First-principles data

| compound | symmetry | theory | remark | result |
|---|---|---|---|---|
| CsCaPd4As4 | P4/mmm, No. 123 | DFT-PBE | - | unit cell volume (Z = 1) 231.2 Å³ |
| K2U3O8(IO3)4 | P-1 | DFT-r2SCAN | - | unit cell volume (Z = 1) 485.8 Å³ |
| WMoSe4 | Pmmn, No. 59 | DFT (LDA) | - | unit cell volume 237.9 Å³; number of formula units Z 2 |
| Pt2S3Se | C2/m | SevenNet-0+D3(BJ) (machine-learned potential) | doubtful: it relaxed to a cell whose proportions differ from the given one's by over 8% | unit cell volume 446.5 Å³; number of formula units Z 4 |
| MgBr2 (magnesium bromide) | R-3m, No. 166 | PBE+D3(BJ) | - | unit cell volume (hexagonal axes, 9 atoms) 238.2 Å³; volume per atom 26.46 Å³ |
| SrMg6Au4 | P-6m2, No. 187 | DFT-r2SCAN | - | unit cell volume 231.8 Å³; number of atoms in the cell 11 |
| CaMg4Pd2 | P42/mnm | DFT-r2SCAN | - | unit cell volume (Z = 2) 294.3 Å³ |
| NbTa4Mo4 | Imm2, No. 44 | DFT-r2SCAN | - | unit cell volume 302.6 Å³; number of atoms in the cell 18 |
| NaB3O5 (sodium triborate) | P2_1/c, No. 14 | PET-MAD (a learned potential that was trained on r²SCAN), at its own relaxed structure and not DFT's | - | unit cell volume 1189 Å³; number of formula units Z 12 |
| TaAg8 | I4/mmm, No. 139 | DFT-PBEsol | - | unit cell volume 303.9 Å³; number of atoms in the cell 18 |
| Ni5AgIn9 | P31m, No. 157 | HSE12s | - | unit cell volume (15 atoms) 273.7 Å³ |
| Te3O5Se4 | Amm2, No. 38 | rev-vdW-DF2 | - | unit cell volume 558.2 Å³; number of formula units Z 2 |